Simulation summary

Formula & Space group & Case & Theory & Result \\
\hline
Ca3BiO6 & No. 148 & - & r2SCAN & average QTAIM charge of Ca 1.60 e; average QTAIM charge of Bi 2.59 e; average QTAIM charge of O -1.23 e \\
alpha-V2O5 & No. 59 & (001) plane strained biaxially by +1% & HSE06+BSE & binding energy of the lowest zero-momentum exciton 1.186 eV; first bright exciton energy EX 2.899 eV \\
C9H12N4S & P-1 & - & r2SCAN+rVV10 & energy above the hull (EAH) 228 meV per atom; cohesive energy Ec 4.61 eV/atom; theoretical density 1.47 g/cm³ \\
C16H10HgN4O2 & No. 2 & - & HSE06 & theoretical minimum direct band gap 2.68 eV; theoretical band gap with SOC 2.67 eV; theoretical direct gap Eg,dir with spin-orbit coupling included 2.67 eV \\